Calculated properties

compound; space group; functional; valence spin splitting [meV]; valence spin splitting coefficient α [eV Å]; conduction spin splitting [meV]; conduction spin splitting coefficient α [eV Å]
ordered Rb2Se0.5S0.5; #166; r²SCAN + spin-orbit coupling; 0.00; 0.00; 0.00; 0.00